First-principles data

iron diarsenide (FeAs2) (I4/mcm) was studied in DFT (PBEsol), where its minimum optical phonon frequency ω_min at the Γ point (imaginary modes negative) equals 121.9 1/cm.

An aluminum-for-zinc substitution in Cu4CdZnSn2S8 (P-42m) (under the most favorable growth conditions for the defect) was studied in r²SCAN with HSE06 band edges, where its E_f(q = +1, EF = E_VBM) equals -0.14 eV and its E_f(q = 0, EF = E_VBM) equals 0.98 eV.

LuTaN2O (Ima2) was studied in MACE-MPA-0 (machine-learned potential) (remark: doubtful), where its V/N equals 12 Å3/atom.

Within GLLB-SC, α-indium monochloride (P2_13) (r2SCAN+rVV10 optimized structure) is found to have a calculated smallest direct gap of 3.32 eV.

Ga3AlNP3 (P3m1) was studied in vdW-DF3-opt2, where its calculated energy of the lowest unoccupied state relative to the highest occupied state equals 0.000 eV.

Within r²SCAN with HSE06 band edges, Sc3In on a β-Ga2O3(001) substrate (remark: this method failed its lab check) is found to have a φBn of -0.03 eV and a φBp of 4.21 eV.

Zr2Se3S (Pmn2_1) (at T = 300 K) was studied in r²SCAN+rVV10, where its κ_lat equals 6.4 W m⁻¹ K⁻¹, its phonon thermal conductivity of the isotopically pure crystal equals 6.5 W m⁻¹ K⁻¹, its lattice thermal conductivity at a grain size of 100 nm equals 3.8 W m⁻¹ K⁻¹, its phononic thermal diffusivity equals 4.2 mm²/s, its CV per unit volume equals 1.54 MJ/(m³ K) and its specific-heat-weighted anharmonic phonon linewidth in percent of frequency equals 2.2.

The (110) facet of cubic caesium lithium molybdate was studied in r2SCAN meta-GGA, where its surface ionisation energy equals 6.9 eV.

Al2Ti6N9H2 (P-3m1) (spin-orbit: if heavy) was studied in isotropic Eliashberg theory in r²SCAN, where its superconducting Tc within the isotropic approximation to Eliashberg theory equals 7.3 K.

Within r²SCAN+rVV10, Ba2AgGaN (P21/m) is found to have an unscreened Drude ħω_p of 2.62 eV, a lowest of the three principal unscreened plasma energies of 1.40 eV, an energy of the lowest plasmon mode of 8.83 eV, a fraction of incident sunlight absorbed by an opaque specimen of 58 %, a visible transmittance T_vis at a film thickness of 10 nm of 55 % and a hyperbolic window width of 0.00 eV.

Within r2SCAN meta-GGA, Cr5C2 (C2/c) is found to have a DOS(EF) of 0.64 per eV per atom.

Within HSE06 hybrid DFT, the (0001) surface of Sr3NiNb2O9 (P-3m1) (ending in half a plane of Ni over SrO3, from the bulk band edges) is found to have a surface ionisation energy of 5.3 eV.

Within r2SCAN meta-GGA, Pb2Cd2SeSTe2 (Pm) is found to have a minimum optical phonon frequency ω_min at the Γ point (imaginary modes negative) of 33.18 1/cm.

Mn12Tl3Al14 (P4/mmm) was studied in r2SCAN meta-GGA (remark: with most of the surface rearranged), where its Wulff-averaged surface energy equals 0.57 J m-2, its fraction of the Wulff shape covered by the predominant {hkl} family equals 73 %, its flatness of the minimum-surface-energy crystal shape equals 5.08, its elongation of the equilibrium morphology equals 1, its Wulff shape sphericity Ψ equals 0.61 and its E_form (5 nm NP) equals -0.118 eV per atom.

An arsenic-for-tellurium substitution in InGeTe3 (P-31m) (under the most favorable growth conditions for the defect) was studied in r²SCAN+rVV10 with HSE06 band edges (remark: further charges may be stable), where its formation energy ΔEf with the Fermi level at the center of the bandgap equals 0.84 eV.

The 99Ru Mössbauer parameters of Nb6Ru5Cu (Immm) was studied in r2SCAN meta-GGA, where its mean isomer shift δ with respect to metallic ruthenium equals 0.09 mm/s.

NiBrF2 (R-3m) was studied in HSE06 hybrid DFT, where its maximum absolute site-projected moment within Ni spheres equals 1.76 μ_B, its maximum absolute site-projected moment within Br spheres equals 0.16 μ_B and its maximum absolute site-projected moment within F spheres equals 0.10 μ_B.

Within r²SCAN+rVV10, P42/n Nb3Si(100) on Fm-3m SrO(100) (remark: this method failed a lab check: work of separation) is found to have a W_sep of 1.73 J m-2.

MgPt4Ga2Al (R-3m) was studied in r2SCAN meta-GGA, where its DOS(EF) (with SOC) equals 0.23 per eV per atom.

CaSn4Te5 (I4/m) (temperature: 600, bands: hse06, carriers: holes, doping: 19) was studied in strained cells' levels (r²SCAN, without spin-orbit coupling), where its DP constant for holes equals 2.2 eV.

Within r2SCAN meta-GGA, scheelite-type silver pertechnetate is found to have a ρ of 5.52 g cm⁻³, an E_hull (compound itself excluded from the hull) of -155 meV per atom and a crystal binding energy relative to isolated atoms of 4.63 eV per atom.

Within r2SCAN meta-GGA, cubic Laves phase CuBe2 (remark: metallic, and in good metals electrons carry most of the heat) is found to have a κel at 300 K from the Wiedemann–Franz relation of 150 W m⁻¹ K⁻¹, a B/G ratio of 1.03, a P-wave velocity VP of 8.08 km/s, a sound velocity vT (shear mode) of 5.25 km/s, an average elastic wave velocity vm of 5.76 km/s, a ΘD of 829 K and an amorphous limit of the lattice thermal conductivity of 2.4 W m⁻¹ K⁻¹.

P42/mnm SnO2(100) on R-3c Ga2O3(10-11) was studied in r²SCAN+rVV10 with HSE06 band edges, where its valence-band offset (SnO2 minus Ga2O3) equals -0.11 eV and its conduction-band offset (SnO2 minus Ga2O3) equals -1.89 eV.

Interstitial H in LaVO4 (P21/c) (in the growth that favours it most) was studied in r²SCAN with HSE06 band edges, where its formation energy ΔEf with the Fermi level at the center of the bandgap equals 0.24 eV.